Computed values

holmium ruthenium boride HoRu₃B₂ in P6/mmm, no. 191 / r2SCAN / lightness (L*) 74 / CIE a* 10 / CIELAB b* 3 / CIELAB chroma C* 11
yttrium bismuth arsenide Y₄BiAs₃ in P6₃/mmc, no. 194 / r2SCAN+rVV10 / lightness (L*) 67 / CIE a* -1 / CIELAB b* 2 / CIELAB chroma C* 2
BaSrAg intermetallic in I4mm, no. 107 / r2SCAN / lightness (L*) 79 / CIE a* 5 / CIELAB b* 15 / CIELAB chroma C* 15
Cu₅Zn₇ intermetallic in C2/m, no. 12 / r2SCAN / lightness (L*) 83 / CIE a* 8 / CIELAB b* 2 / CIELAB chroma C* 8
CuSBr in P-3m1, no. 164 / r2SCAN+rVV10 / lightness (L*) 48 / CIE a* 54 / CIELAB b* 16 / CIELAB chroma C* 57
La₃Pd₂Ga₉ intermetallic in Immm, no. 71 / r2SCAN / lightness (L*) 83 / CIE a* -2 / CIELAB b* 5 / CIELAB chroma C* 6
MgPdSn₂ intermetallic in P2₁/m, no. 11 / r2SCAN / lightness (L*) 84 / CIE a* 1 / CIELAB b* 0.00 / CIELAB chroma C* 1
PdRhO3 in Cmmm / r2SCAN / lightness (L*) 67 / CIE a* -1 / CIELAB b* -1 / CIELAB chroma C* 1
YPd8Pt4 in I4/mmm / r2SCAN / lightness (L*) 82 / CIE a* 2 / CIELAB b* 3 / CIELAB chroma C* 4
Ca2AgSb2 in C2/m / r2SCAN+rVV10 / lightness (L*) 72 / CIE a* 2 / CIELAB b* 3 / CIELAB chroma C* 4
Y₆P₃TeS₂ in C2/m, no. 12 / r2SCAN / lightness (L*) 48 / CIE a* -9 / CIELAB b* -14 / CIELAB chroma C* 17
InTiS2 in P3m1 / r2SCAN+rVV10 / lightness (L*) 76 / CIE a* -1 / CIELAB b* 7 / CIELAB chroma C* 7
Ba2Pd4ZnGa3 in P-4m2 / r2SCAN / lightness (L*) 83 / CIE a* -4 / CIELAB b* 13 / CIELAB chroma C* 13
Sr₂PtAg₃ intermetallic in Cm, no. 8 / r2SCAN / lightness (L*) 79 / CIE a* -1 / CIELAB b* 9 / CIELAB chroma C* 9
ScCo₄Zn intermetallic in F-43m, no. 216 / r2SCAN / lightness (L*) 82 / CIE a* 6 / CIELAB b* 4 / CIELAB chroma C* 7
Ni6Sn2P in P-62m / r2SCAN / lightness (L*) 81 / CIE a* -2 / CIELAB b* 7 / CIELAB chroma C* 7
Y₂CuAu₃Ga₄ intermetallic in P-4m2, no. 115 / r2SCAN / lightness (L*) 78 / CIE a* 2 / CIELAB b* 9 / CIELAB chroma C* 9
silver cobalt telluride AgCoTe₂ in R-3m, no. 166 / r2SCAN+rVV10 / lightness (L*) 69 / CIE a* 6 / CIELAB b* 1 / CIELAB chroma C* 6
Ba₂AgIn₄Ga₃ intermetallic in P-4m2, no. 115 / r2SCAN / lightness (L*) 81 / CIE a* 2 / CIELAB b* -1 / CIELAB chroma C* 2
AuSbO₃ in C2/m, no. 12 / r2SCAN / lightness (L*) 46 / CIE a* 0.00 / CIELAB b* -3 / CIELAB chroma C* 3
LaPd₄Cu intermetallic in Cmmm, no. 65 / r2SCAN / lightness (L*) 81 / CIE a* 0.00 / CIELAB b* 1 / CIELAB chroma C* 1
yttrium rhodium iridium carbide YRh₂IrC in P4/mmm, no. 123 / r2SCAN / lightness (L*) 78 / CIE a* 2 / CIELAB b* 2 / CIELAB chroma C* 3
LaYBi₂ intermetallic in R-3m, no. 166 / r2SCAN+rVV10 / lightness (L*) 69 / CIE a* 1 / CIELAB b* -1 / CIELAB chroma C* 1
lutetium iron silicide LuFe₂Si₂ in I4/mmm, no. 139 / r2SCAN / lightness (L*) 74 / CIE a* -2 / CIELAB b* 7 / CIELAB chroma C* 7